DFT results

crystal & symmetry & method & lowest optical phonon at the zone centre (negative if imaginary) [cm⁻¹] & resistivity from phonons at 300 K (in the basal plane) [μΩ cm] & resistivity from phonons at 300 K (along c) [μΩ cm] & electron-phonon coupling constant λ & electrons' mean free path at 300 K [nm] \\
\hline
ZrTaNb & I4mm & PBEsol & 131.7 & 38.06 & 68.82 & 1.243 & 1.790 \\